First-principles data

HfNi2Al5 (I4/mmm), -4.5% biaxial strain in the (001) plane by PBEsol+DMFT → γ 4.720 mJ/(mol K²)
orthorhombic AgPt$_2$Pd$_2$Ca (#44) by PBEsol+DMFT → γ 6.330 mJ/(mol K²)
Hf2Ta3NbN6 (P-6m2) by PBEsol+DMFT → γ 7.15 mJ/(mol K²)
VCo3Al2 (P4/mmm), +2.4% uniaxial strain along [001], other dimensions held by PBEsol+DMFT → γ 31.488 mJ/(mol K²)
tetragonal NbHf$_2$Si (#123) by PBEsol+DMFT → γ 8.284 mJ/(mol K²)
trigonal CuBaSeO$_6$ (#149), in the BaCuTeO$_6$ lattice by PBEsol+DMFT → γ 10.188 mJ/(mol K²)
orthorhombic NiPt$_5$Ge$_3$ (#38), under 6 GPa pressure by PBEsol+DMFT → γ 5.238 mJ/(mol K²)
orthorhombic Ni$_4$Pt$_3$PdCo (#42) by PBEsol+DMFT → γ 142.38 mJ/(mol K²)
monoclinic AuIr$_2$CoY$_2$ (#12) by PBEsol+DMFT → γ 28.146 mJ/(mol K²)
tetragonal RuTa, +1% isotropic strain within the (100) plane by PBEsol+DMFT → γ 5.146 mJ/(mol K²)
tetragonal TlPd$_2$Pt (#123), +1.6% isotropic strain within the (001) plane by PBEsol+DMFT → γ 6.216 mJ/(mol K²)
hexagonal Cu$_3$Ni$_2$Pt (#187) by PBEsol+DMFT → γ 20.382 mJ/(mol K²)